First-principles data

crystal & symmetry & system & functional & remark & result \\
\hline
Pt5Pb3 & Cmmm & on the lattice of Rh5Pb3 & PBEsol & - & lowest optical phonon at the zone centre (negative if imaginary) -36.87 cm⁻¹ \\
Ga2TeSeS & Cc & - & r²SCAN+rVV10 & - & energy above hull 62 meV/atom; cohesive energy 3.45 eV/atom; density 4.97 g/cm³; formation energy with spin-orbit coupling -0.580 eV/atom \\
MgCdPbZnSe$_{4}$ & I-4 & +2% uniaxial deformation along [110] & PBEsol & without LO-TO splitting & top optical phonon 267 cm⁻¹ \\
CaSi$_{2}$O$_{5}$ & P-1 & temperature: 300 K & r2SCAN & - & median speed (heat carriers along the best direction) 4.2 km/s; median lifetime (heat carriers along the best direction) 7.1 ps \\
BaAg2GaSn & P4/nmm & - & r2SCAN & - & volume 25 Å³ per atom \\
YPtGa$_{5}$ & P4/mmm & - & r2SCAN & - & calculated band gap with spin-orbit coupling 0.00 eV \\
SrCaTiO$_{4}$ & I4mm & - & r2SCAN & - & mean Bader charge (Sr) 1.59 e; mean Bader charge (Ca) 1.60 e; mean Bader charge (Ti) 2.32 e; mean Bader charge (O) -1.38 e \\
CaMoO$_{3}$ & Pnma & - & r²SCAN+U & - & calculated band gap 1.3 eV \\
SrZnOS & Cmcm & - & r2SCAN & - & electron density of states mass 0.61 m_e; effective density of conduction states at 300 K 1.2e+19 per cm³; distance to the next conduction band 0.84 eV; hole mass 0.80 m_e; hole density of states mass 0.93 m_e; effective density of valence states at 300 K 2.3e+19 per cm³ \\
FeNi5 & Cmmm & (010) surface, ending in 2 Ni over FeNi & r2SCAN & - & work function 4.7 eV \\
BaHI(001) (P4/nmm) on top of AlAs(110) (F-43m) & - & - & r²SCAN+rVV10 with HSE06 band edges & - & valence offset (film less substrate) -0.442 eV; conduction offset (film less substrate) 1.07 eV \\
PbMn$_{2}$SnO$_{6}$ & R3 & - & r²SCAN + SOC & - & spin magnetisation 0.76 T \\